Calculated properties

compound & space group & method & binding energy of a hydrogen-like acceptor [meV] & orbital radius of a hydrogen-like acceptor [Å] & static permittivity that screens a point charge \\
\hline
BiLiSe₂ & Fd3̄m & r2SCAN+rVV10 & 3.3 & 25.3 & 80.5 \\